Calculated properties

r²SCAN run on Ag₅As (No. 38) finished: unit cell volume = 212.0 Å³, number of atoms in the cell = 12, volume per atom = 17.67 Å³